DFT results

According to r²SCAN+rVV10, amorphous Si-Al-O (cation ratio Si:Al = 62:38) (remark: a learned potential made the glass) has a mean Born charge (Al) of 2.62 e, a mean Born charge (O) of -1.63 e and a mean Born charge (Si) of 3.16 e.

At the r²SCAN+U level, FeAm3O6 [Cmc2_1, #36] shows an electron density of states mass of 13 m_e, an effective density of conduction states at 300 K of 1.2e+21 per cm³, a distance to the next conduction band of its spin of 0.00 eV, a distance to the conduction bottom of the other spin of 1.69 eV, a hole mass of 2.7 m_e and a hole density of states mass of 1.6 m_e.

At the DFT (r2SCAN) level, SrNiIn4 [Cmcm, #63] shows an electron phonon coupling lambda of 0.35, a three lowest branches share of lambda of 16 %, a superconducting temperature of 0.00 K, a superconducting temperature anisotropic of 0.00 K, a Sommerfeld coefficient with phonon enhancement of 7.0 mJ/(K² mol of formula units) and a states of both spins at Fermi level of 0.37 per eV per atom.

According to DFT (r2SCAN), ThTeF2 [Pmmn] has a density of 8.468 g/cm³, a mean distance to the nearest neighbour of 2.659 Å, a lattice constant a of 4.210 Å, a lattice constant b of 5.833 Å, a lattice constant c of 6.351 Å and a mean distance from the Te site to its 16 nearest neighbours of 3.447 Å.